PBEsol with the coupling to phonons run on Ca₂Rh₃In (R3̄m) finished: Sommerfeld coefficient = 11.29 mJ/(mol K²)
PBEsol with the coupling to phonons run on CaAl₃ (R3̄m) finished: Sommerfeld coefficient = 6.43 mJ/(mol K²)